DFT results

hollandite KRu4O8 by r2SCAN → Neel temperature 219 K, mean field temperature 446 K, Curie Weiss temperature -565 K, magnon bandwidth 274 meV, fastest magnon speed 49 km/s
C3H6N8Na2O4 (space group P-1) by r2SCAN+rVV10 → electron density of states mass 8.6 m_e, effective density of conduction states at 300 K 6.3e+20 per cm³, distance to the next conduction band 0.13 eV, hole mass 16 m_e, hole density of states mass 17 m_e, effective density of valence states at 300 K 1.7e+21 per cm³
LuIr3B2 (space group P6/mmm), CB electrons by r2SCAN + spin-orbit coupling (remark: The undoped crystal's own electrons and holes change the coefficient by 10 μV/K or more up to 10²¹ per cm³ at 300 K, up to 10²¹ at 600 K and up to 10²¹ at 900 K, and the second set's often at heavier doping and lower temperature too. Those values hang on the overlap, and on giving electrons and holes the same relaxation time. r2SCAN can close a real gap) → highest power factor over relaxation time (300 K) 4.7 ×10¹⁰ W/(m K² s), highest power factor over relaxation time (600 K) 17 ×10¹⁰ W/(m K² s), highest power factor over relaxation time (900 K) 30 ×10¹⁰ W/(m K² s)
cubic Y2O3 (space group Ia-3), Si on Y's site next to Si on Y's site by r2SCAN (remark: the host may rearrange around Si_Y–Si_Y(-2)) → metastable transition level above valence band (-1/-2) 4.07 eV
Ca3OsO6 (space group P21/c) by r2SCAN → bulk modulus 131 GPa
scheelite-type lithium scandium tetrafluoride by PET-MAD-S 1.6+D3(BJ) (machine-learned potential) → formation energy -3.96 eV per atom
CaPbTi2O6 (space group Amm2) by PBEsol → bulk modulus 81 GPa
La2Ag2Zn15 (space group R-3m) by r2SCAN → bulk modulus 88 GPa
Hf3V on amorphous HfO2 by r2SCAN (remark: a learned potential made the glass; this method failed a lab check: effective work function on HfO₂) → effective work function 3.53 eV
BiCuP2Te6 (space group R-3) by r2SCAN → electronic permittivity by r2SCAN 15.30
Sr2Bi2Te5(0001) surface (space group P-3m1) by r2SCAN+rVV10 → surface ionization energy 5.98 eV
Ni3Pt (space group P63/mmc) by r2SCAN → net magnetic moment 0.70 μB per atom [experimental value: Ni0.75Pt0.25 (alloy): saturation moment per atom = 0.44 μB]
CaAg4Br8 (space group R-3m) by r2SCAN+rVV10 → magnetisation 0.064 T, spin polarisation at Fermi level -86 %
C7H3N2NaO6 (space group P3121) by r2SCAN and r2SCAN+rVV10 (remark: signs depend on the cell's orientation) → Pockels coefficient (r11) -1.18 pm/V, Pockels coefficient (r41) -0.28 pm/V
Sn(CO3)2 (space group R-3), interstitial H by r2SCAN+rVV10, against HSE06's band edges → defect's donor level, below the conduction-band bottom 1.10 eV, defect's acceptor level, above the valence-band top 3.97 eV, defect's deepest level, from the nearer band edge 1.10 eV, formation energy of interstitial H⁺ at the valence-band top -2.19 eV
CaCrC (space group P63/mmc) by r2SCAN → density 3.73 g/cm³, energy above competing phases 377 meV/atom, cohesive energy 4.17 eV/atom, states at Fermi level 0.26 per eV per atom
CuAl3O6 (space group R-3) by r2SCAN → density 4.57 g/cm³, energy above competing phases 45 meV/atom, cohesive energy 5.76 eV/atom
SrCu2O2 (space group I41/amd), on the r2SCAN structure by DD-r2SCANH with spin-orbit coupling → calculated band gap 3.53 eV [experimental value: band gap = 3.3 eV (298 K)]
Ra2LaCu2TaO8 (space group P4/mmm) by r2SCAN+U → net magnetic moment 0.00 μB per atom
FeIr2Al3 (space group P4/mmm) by r2SCAN → net spin moment (with spin-orbit coupling) 0.09 μB per formula unit
CuSeF6 (space group P-1) by r2SCAN+U → energy above hull 143 meV/atom, density 4.17 g/cm³
In2GaBNP3 (space group P1), +2% biaxial strain in the (010) plane by HSE06 → calculated band gap 0.76 eV
K2PtCl6-type rubidium hexachlorotellurate by r2SCAN and r2SCAN+rVV10 → static dielectric constant 7.5
KNiGa2(PO4)3·2H2O (space group C2/c), at 300 K by r2SCAN+U → lattice thermal conductivity within one 100 nm grain (c) 1.5 W/(m K)